[LDA] AsInLi₂S₄ (space group I4̄2m): cell volume V (16 atoms) = 315.8 Å³, volume per atom = 19.73 Å³
[PBEsol] intermetallic TiRu₂Ag (space group P4/mmm): volume of the conventional unit cell (Z = 1) = 58.94 Å³
[PET-OMat-S (machine-learned potential)] vacancy-ordered double perovskite K2PtBr6 (space group Fm-3m): conventional cell volume (Z = 4) = 1179 Å³, volume per atom = 32.75 Å³
[r²SCAN0] Mg8(TeO4)(SO4)7 (space group Cmm2): cell volume (Z = 2) = 1069 Å³, volume per atom = 11.14 Å³
[LDA] S₂TeTi (space group Pmn2₁): unit cell volume (8 atoms) = 159.8 Å³
[PBEsol] tetragonal copper(I) tetraiodomercurate(II): volume of the conventional unit cell (14 atoms) = 441.5 Å³
[r²SCAN+rVV10] 1T'''-molybdenum disulfide (space group P31m): unit cell volume (Z = 3) = 165.4 Å³
[PBEsol] intermetallic MoPt₃ (space group Pmmm): cell volume V (4 atoms) = 59.74 Å³
[PET-OMat-S (machine-learned potential)] intermetallic NbPt₂Ni (space group I4̄m2): volume of the conventional unit cell (8 atoms) = 119.2 Å³, volume per atom = 14.91 Å³
[r²SCAN+rVV10] ordered Na₀.₅Li₀.₅ZnBr₃ (space group C2/c): volume of the conventional unit cell = 1072 Å³, number of atoms in the cell = 40, volume per atom = 26.79 Å³
[HSE06] ordered CdS₀.₇₅Se₀.₂₅ (space group Cm): unit cell volume (16 atoms) = 422.4 Å³, volume per atom = 26.40 Å³
[r²SCAN] Ca₁₂NaSbSn₄Te₁₈ (space group Cm): cell volume (Z = 2) = 2346 Å³
[PBEsol+D3(BJ)] WMoSe₄ (tungsten molybdenum selenide) (space group P6̄m2): volume of the unit cell = 111.8 Å³, number of formula units Z = 1
[EAM (force field)] intermetallic CoAl₃ (space group P4/mmm): conventional cell volume (4 atoms) = 63.36 Å³
[r²SCAN] Hf3TiPt2N (space group Immm): cell volume = 239.4 Å³, number of formula units Z = 2
[r²SCAN+rVV10] AsSe₂SiZr₂ (space group P4̄m2): conventional cell volume (6 atoms) = 113.9 Å³